Task: estimate the HSE06+SOC result for positive charge carriers (holes) in tellurium(VI) oxide (TeO3) [Pnna, no. 52].
Answer: peak τ-scaled power factor σS²/τ at room temperature 9.8 ×10¹⁰ W/(m K² s), peak τ-scaled power factor σS²/τ at 600 K 22 ×10¹⁰ W/(m K² s) and peak τ-scaled power factor σS²/τ at 900 K 26 ×10¹⁰ W/(m K² s)